DFT results

orthorhombic O₅TiY₂ [Pnma, #62], Ag interstitial; the study of a defect (r2SCAN, against HSE06's band edges); defect formation enthalpy at mid-gap EF under the growth conditions most favourable to the defect 2.03 eV; interstitial incorporation energy of silver from its elemental phase, with the Fermi level at the centre of the band gap 2.03 eV
tetragonal Ga₂SeSi [I4̄2d, #122], H interstitial; the study of a defect (r2SCAN, against HSE06's band edges); defect formation enthalpy at mid-gap EF under the growth conditions most favourable to the defect 1.66 eV
Sc2O3 [R-3c], interstitial Al; the study of a defect (r2SCAN, against HSE06's band edges, with one trapped carrier's self-interaction removed); defect formation enthalpy at mid-gap EF under the growth conditions most favourable to the defect -1.20 eV; interstitial E_f at EF = Eg/2 (elemental chemical potential) -1.43 eV
ZnBe2Te3 [Cc], Sb on Te's site; the study of a defect (r2SCAN+rVV10, against HSE06's band edges, with one trapped carrier's self-interaction removed); defect formation enthalpy at mid-gap EF under the growth conditions most favourable to the defect 0.14 eV
orthorhombic GeS2 [Fdd2], interstitial Br; the study of a defect (r2SCAN, against HSE06's band edges); defect formation enthalpy at mid-gap EF under the growth conditions most favourable to the defect 2.09 eV; interstitial E_f at EF = Eg/2 (elemental chemical potential) 1.01 eV
orthorhombic GaN₄TaZn₂ [Pbca, #61], C atom occupying a N lattice site; the study of a defect (r2SCAN, against HSE06's band edges); defect formation enthalpy at mid-gap EF under the growth conditions most favourable to the defect 2.28 eV
monoclinic As₃₂NiOs₁₅ [C2/m, #12], H interstitial; the study of a defect (r2SCAN, against HSE06's band edges); defect formation enthalpy at mid-gap EF under the growth conditions most favourable to the defect 1.35 eV
Al2WO6 [P42/mnm], interstitial Cu; the study of a defect (r2SCAN, against HSE06's band edges); defect formation enthalpy at mid-gap EF under the growth conditions most favourable to the defect 1.54 eV; interstitial incorporation energy of copper from its elemental phase, with the Fermi level at the centre of the band gap 1.54 eV
monoclinic Cd₂HgSe₃ [Cc, #9], N atom occupying a Se lattice site; the study of a defect (r2SCAN+rVV10, against HSE06's band edges); defect formation enthalpy at mid-gap EF under the growth conditions most favourable to the defect 3.94 eV; defect formation energy E_f (most stable site, EF at mid-gap, growth conditions favoring the defect) 3.92 eV
Al2GeTe [I-42d], Cr on Al's site; the study of a defect (r2SCAN, against HSE06's band edges); defect formation enthalpy at mid-gap EF under the growth conditions most favourable to the defect 2.28 eV
scheelite-type ScVO4 [I41/a], Na on Sc's site; the study of a defect (r2SCAN, against HSE06's band edges); defect formation enthalpy at mid-gap EF under the growth conditions most favourable to the defect 2.07 eV
zinc-blende boron monophosphide [F4̄3m, #216], Ir atom occupying a B lattice site; the study of a defect (r2SCAN, against HSE06's band edges); defect formation enthalpy at mid-gap EF under the growth conditions most favourable to the defect 3.79 eV
monoclinic AgF₅Sn [C2/c, #15], In atom occupying a Sn lattice site; the study of a defect (r2SCAN, against HSE06's band edges, with one trapped carrier's self-interaction removed); defect formation enthalpy at mid-gap EF under the growth conditions most favourable to the defect 0.42 eV
monoclinic AlGa₃N₄ [Cm, #8], Cu atom occupying a Ga lattice site; the study of a defect (r2SCAN, against HSE06's band edges); defect formation enthalpy at mid-gap EF under the growth conditions most favourable to the defect 3.77 eV